First-principles data

Pb2SiO4 (Pmc21), on the lattice of Pb2GeO4 | GGA-PBEsol | calculated band gap 1.52 eV
AuRb4Cl3 (Cmmm, orthorhombic) | r2SCAN+rVV10 | splitting of the top two valence bands 0.95 eV
Be3ZnSeTe3 (Pm), +2% biaxial strain in the (100) plane, other dimensions held | GFN1-xTB (tight binding) | lowest zone-center optical phonon frequency (negative if imaginary) 65.64 cm-1
praseodymium zirconate pyrochlore | r²SCAN | B0 174 GPa
MnCo (Pm-3m) | r²SCAN | magnetization 2.05 T | Fermi-level spin polarization 85 %
CrInO2 (R-3m, rhombohedral) | r²SCAN | lowest zone-center optical phonon frequency (negative if imaginary) 65.93 cm-1
strontium peroxide (I4/mmm, tetragonal) | r²SCAN | G 49 GPa | tensile modulus 124 GPa
Au4Ge3P5 (P1, triclinic) | r²SCAN | G 44 GPa | tensile modulus 114 GPa
europium orthotantalate (P2/c, monoclinic) | r2SCAN and HSE06 | highest longitudinal-optic (LO) polar mode frequency 833 cm-1
CrLiS2 (P-3m1, trigonal) | r²SCAN | Weiss constant θ -42 K; vs observed: Curie-Weiss temperature -276 K
Cr2SeS3 (P3m1, trigonal) | r2SCAN+rVV10 | stiffness matrix element C11 147 GPa | stiffness matrix element C12 34.0 GPa | stiffness matrix element C13 12.6 GPa | stiffness matrix element C33 37.0 GPa | stiffness matrix element C44 9.0 GPa | stiffness matrix element C14 -0.3 GPa
Ba3In2Sn2 (C2/m) | r²SCAN | barium 5d density of states at the Fermi energy per eV per barium atom 0.51 | indium 5s density of states at the Fermi energy per eV per indium atom 0.052 | indium 5p density of states at the Fermi energy per eV per indium atom 0.49 | tin 5s density of states at the Fermi energy per eV per tin atom 0.020 | tin 5p density of states at the Fermi energy per eV per tin atom 0.43